Simulation summary

[r²SCAN] SrCu₂O₄ (I4₁/a): energy of formation = -1.5 eV/atom